According to r2SCAN+rVV10, the (11-20) surface of Co3Ni (space group R-3m) (7.3 Å film) has a net magnetization of 1.6 Bohr magnetons per atom.
At the r2SCAN+rVV10 level, orthorhombic Pb₃SSe₂ (space group Cmcm, no. 63) shows a net magnetization of 0.0 Bohr magnetons per atom.
At the r2SCAN+rVV10 level, MnPtCl6 (space group R-3) shows a net magnetization of 0.0 Bohr magnetons per atom.
According to DFT-r2SCAN, orthorhombic Sc₂SiTe (space group Cmcm, no. 63) has a net magnetization of 0.0 Bohr magnetons per atom.
According to rVV10, tetragonal Na₂OSb₂Ti₂ (space group I4/mmm, no. 139) (remark: in its own antiferromagnetic order) has a net magnetization of 0.0 Bohr magnetons per atom.
At the DFT-HSE06 level, Zn2S (space group Pa-3) shows a net magnetization of 0.0 Bohr magnetons per atom.
At the r2SCAN+rVV10 level, trigonal Cl₆KRbRu (space group P312, no. 149) shows a net magnetization of 0.0 Bohr magnetons per atom.
At the r2SCAN+rVV10 level, rhombohedral AgGa₃Te₅ (space group R3, no. 146) shows a net magnetization of 0.0 Bohr magnetons per atom.
At the HSEsol level, hexagonal Mn₃Sn (space group P6₃/mmc, no. 194) (remark: in its own antiferromagnetic order) shows a net magnetization of 0.0 Bohr magnetons per atom.
According to DFT-r2SCAN, monoclinic Mn₂Te₃ (space group P2₁/m, no. 11) has a net magnetization of 1.6 Bohr magnetons per atom.
According to r2SCAN+rVV10, tetragonal CdIn₄MnS₈ (space group P4̄, no. 81) has a net magnetization of 0.0 Bohr magnetons per atom.
At the DFT-r2SCAN level, monoclinic LaO₆SbSr₂ (space group P2₁/c, no. 14) shows a net magnetization of 0.0 Bohr magnetons per atom.
At the r2SCAN+rVV10 level, Zr3Fe2Rh (space group P4/mmm) shows a net magnetization of 0.2 Bohr magnetons per atom.
At the DFT-r2SCAN level, tetragonal Ir₂SiY₅ (space group I4/mcm, no. 140) shows a net magnetization of 0.0 Bohr magnetons per atom.
At the r2SCAN+U level, orthorhombic CsFeO₂ (space group Pbca, no. 61) shows a net magnetization of 0.0 Bohr magnetons per atom.
According to DFT-r2SCAN, orthorhombic GeO₅SiZn (space group Pcca, no. 54) has a net magnetization of 0.0 Bohr magnetons per atom.